- Mn2Pt5Co (No. 156), under biaxial strain of +1.5% in the (0001) plane: PBEsol lattice strain perpendicular to the (0001) planes -1.408 %
- 4Hc-tantalum diselenide, under biaxial strain of -0.5% in the (0001) plane: r2SCAN+D3(BJ) lattice strain perpendicular to the (0001) planes 0.126 %
- HfMoSi2C4 (P3m1), +1% biaxial strain in the (0001) plane: r2SCAN lattice strain perpendicular to the (0001) planes -0.543 %